Simulation summary

r2SCAN with HSE06 band edges predicts that potassium at the barium position (KBa) in orthorhombic BaGe$_{2}$O$_{5}$ (space group #64) (growth conditions giving the lowest defect formation energy) (remark: further charges may be stable) has a formation energy at the VBM for charge state 0 of 1.37 eV and a formation energy at the VBM for charge state -1 of 2.50 eV. SevenNet-0 (machine-learned potential) gives monoclinic Ga$_{4}$TiO$_{8}$ (space group #12) a volume per atom of 11.6 A^3/atom.